First-principles data

monoclinic Au4InSb (P2/c) by r²SCAN → E_above_hull 60 meV atom⁻¹, cohesion energy 3.16 eV/atom, electronic DOS g(E_F) 0.34 per eV per atom, bare Sommerfeld coefficient 4.86 mJ/(mol K²), ρ 13.24 g/cm3, SOC-corrected formation energy -0.048 eV/atom